{"compound": "simple cubic Bi", "space_group": "#221", "method": "revPBE", "unit-cell volume (1 atom) [Å³]": 35.94}
{"compound": "Ca3Zn", "space_group": "#221", "method": "vdW-DF3-opt1", "unit-cell volume [Å³]": 120.9, "number of atoms in the cell": 4, "volume per atom [Å³]": 30.23}
{"compound": "BiLiPd", "space_group": "#194", "method": "r2SCAN+rVV10", "unit cell volume (Z = 2) [Å³]": 114.7}
{"compound": "GdLuPd2", "space_group": "#225", "method": "r2SCAN meta-GGA", "unit cell volume (16 atoms) [Å³]": 335.5}
{"compound": "B2 HfRu", "method": "LAK", "unit cell volume (2 atoms) [Å³]": 34.81}
{"compound": "GeLi2O6W", "space_group": "#83", "method": "revPBE", "unit-cell volume (Z = 1) [Å³]": 106.8}
{"compound": "CdGaGeInN4", "space_group": "#82", "method": "MACE-MPA-0+D3(BJ) (machine-learned potential)", "unit cell volume (16 atoms) [Å³]": 213.1}
{"compound": "AlO6ScZn3", "space_group": "#160", "method": "MACE-MPA-0 (machine-learned potential)", "unit-cell volume (hexagonal axes, Z = 3) [Å³]": 383.6}
{"compound": "BiO8TbV2", "space_group": "#119", "method": "HSE06 hybrid DFT", "cell volume V [Å³]": 332.2, "number of atoms in the cell": 24}
{"compound": "OSc3", "space_group": "#182", "method": "r2SCAN meta-GGA", "unit cell volume (Z = 2) [Å³]": 142.2}
{"compound": "O4SiSn", "space_group": "#186", "method": "r2SCAN+rVV10", "volume of the conventional unit cell [Å³]": 265.7, "number of atoms in the cell": 12, "volume per atom [Å³]": 22.14}
{"compound": "SSe5Sn2Ti", "space_group": "#156", "method": "DFT-LDA", "cell volume [Å³]": 206.1, "number of atoms in the cell": 9}
{"compound": "MnO", "space_group": "#119", "method": "r2SCAN meta-GGA", "volume of the conventional unit cell [Å³]": 51.00, "number of formula units Z": 2}
{"compound": "Fe2LaPb2", "space_group": "#139", "method": "SevenNet-0 (machine-learned potential)", "volume of the conventional unit cell (Z = 2) [Å³]": 216.8, "volume per atom [Å³]": 21.68}
{"compound": "IrO7Pb2Ru", "space_group": "#74", "method": "r2SCAN meta-GGA", "unit cell volume (Z = 4) [Å³]": 546.0}
{"compound": "hcp Gd", "space_group": "#194", "method": "LAK", "unit-cell volume [Å³]": 71.54, "number of atoms in the cell": 2}
{"compound": "B2CrMo", "space_group": "#38", "method": "PET-OMat-S (machine-learned potential)", "unit-cell volume (8 atoms) [Å³]": 75.45}
{"compound": "TiAg", "space_group": "P4/mmm", "method": "EAM (force field)", "cell volume [Å³]": 35.43, "number of atoms in the cell": 2, "volume per atom [Å³]": 17.71}
{"compound": "AgMgNiSc", "space_group": "#216", "method": "SOGGA", "unit cell volume (Z = 4) [Å³]": 262.1}
{"compound": "Pb4S2SeTe", "space_group": "R3m", "method": "MACE-MPA-0 (machine-learned potential)", "volume of the unit cell (hexagonal axes) [Å³]": 718.7, "number of atoms in the cell": 24}
{"compound": "body-centered cubic Pt", "method": "DFT (PBE)", "cell volume V [Å³]": 31.77, "number of atoms in the cell": 2}
{"compound": "Ga3Si5P2", "space_group": "Pmm2", "method": "DFT (PBEsol)", "unit cell volume (Z = 2) [Å³]": 408.2}
{"compound": "NiSb", "space_group": "Fm-3m", "method": "DFT-LDA", "unit cell volume (8 atoms) [Å³]": 135.9, "volume per atom [Å³]": 16.98}
{"compound": "C4Fe3Ru", "space_group": "#146", "method": "DFT-LDA", "volume of the unit cell (hexagonal axes, Z = 3) [Å³]": 205.6}
{"compound": "Al5V4", "space_group": "#139", "method": "vdW-DF2", "conventional cell volume [Å³]": 268.1, "number of formula units Z": 2, "volume per atom [Å³]": 14.89}
{"compound": "PtRe2", "space_group": "#62", "method": "r2SCAN meta-GGA", "unit-cell volume (12 atoms) [Å³]": 175.8}
{"compound": "AgBr3Fr2I3Lu", "space_group": "#42", "method": "PET-MAD-S 1.6 (machine-learned potential)", "unit cell volume (Z = 4) [Å³]": 1581}
{"compound": "K2NiF4-type Ca2GeO4", "space_group": "#139", "method": "DFT (PBEsol)", "remark": "doubtful: it relaxed to a cell whose proportions differ from the given one's by over 8%", "cell volume V [Å³]": 163.1, "number of atoms in the cell": 14}
{"compound": "IrMn6Pd", "space_group": "#187", "method": "MACE-MPA-0 (machine-learned potential)", "volume of the unit cell [Å³]": 100.0, "number of atoms in the cell": 8, "volume per atom [Å³]": 12.50}
{"compound": "4H-CSi", "method": "PBE+D3(BJ)", "conventional cell volume (8 atoms) [Å³]": 83.53}
{"compound": "B4LuY3", "space_group": "#8", "method": "r2SCAN+D3(BJ)", "unit cell volume (Z = 2) [Å³]": 282.9}
{"compound": "InGaAlSb2As", "space_group": "Cc", "method": "r2SCAN+D3(BJ)-ATM", "unit cell volume [Å³]": 678.5, "number of formula units Z": 4}